r²SCAN+rVV10 gives KSnTaS5 (P1) a wavenumber of the lowest optical phonon at the Γ point of 41 1/cm and a maximum phonon frequency ω_max at Γ (with NAC) of 448 1/cm.